First-principles data

- ZrSc2Sn [P4/mmm]: GGA-PBEsol volume of the unit cell (Z = 1) 86.37 Å³, volume per atom 21.59 Å³
- La9Ni38 [R-3m]: r2SCAN meta-GGA volume of the unit cell (hexagonal axes, Z = 3) 2050 Å³
- SrCaSeS [P4mm]: r2SCAN meta-GGA volume of the unit cell (8 atoms) 216.3 Å³
- ScZnPS [P3m1]: r2SCAN meta-GGA volume of the unit cell (4 atoms) 77.32 Å³, volume per atom 19.33 Å³